Calculated properties

Calculations on Al1 Ba1 N1 in #129 with vdW-DF3-opt2 yield a cell volume V (Z = 2) of 128.5 Å³.

With r2SCAN+rVV10, we obtain for Br6 Li2 Na1 Sc1 in #5 a cell volume V (20 atoms) of 523.0 Å³.

Calculations on TiNi8 in I4/mmm with CHGNet 0.3.0 (machine-learned potential) yield a cell volume V (Z = 2) of 199.8 Å³ and a volume per atom of 11.10 Å³.

Calculations on Cl5 Cs3 Tl2 in #123 with LDA yield a cell volume V (Z = 1) of 289.5 Å³ and a volume per atom of 28.95 Å³.

Calculations on S1 Se1 Sn2 in #31 with LDA yield a cell volume V of 194.7 Å³ and a number of formula units Z of 2.

Calculations on Al4 Co1 O8 Zn1 in #216 with r2SCAN+U yield a cell volume V (56 atoms) of 530.3 Å³ and a volume per atom of 9.470 Å³.

With PET-MAD-S 1.6 (machine-learned potential), we obtain for Cd2 Hg2 Mg1 Se8 Zn3 in #8 a cell volume V of 841.4 Å³ and a number of formula units Z of 2.

Calculations on Cd5 Se1 Te4 in #160 with bond-order (force field) yield a cell volume V (hexagonal axes, 30 atoms) of 979.9 Å³.

With SevenNet-l3i5 (machine-learned potential), we obtain for Mg6S3OSe2 in P1 a cell volume V of 262.2 Å³, a number of formula units Z of 1 and a volume per atom of 21.85 Å³.

Calculations on B2 CoAl in Pm-3m with r2SCAN yield a cell volume V (Z = 1) of 22.48 Å³ and a volume per atom of 11.24 Å³.

Calculations on In7 P2 Sb5 in #160 with r2SCAN yield a cell volume V (hexagonal axes, Z = 3) of 1362 Å³.

With HSE06, we obtain for Br6 Li1 Rb2 Rh1 in #164 a cell volume V of 314.2 Å³ and a number of formula units Z of 1.

Calculations on InAl3N2As2 in Cm with LDA yield a cell volume V of 260.9 Å³ and a number of formula units Z of 2.

Calculations on Au3 Cd1 Pb1 in #156 with PBEsol yield a cell volume V (Z = 1) of 107.5 Å³.

With MACE-MPA-0 (machine-learned potential), we obtain for NiSbO4 in I41md a cell volume V of 265.6 Å³ and a number of atoms in the cell of 24.

With r2SCAN+D3(BJ), we obtain for La3Al in Pm-3m a cell volume V (4 atoms) of 120.9 Å³ and a volume per atom of 30.24 Å³.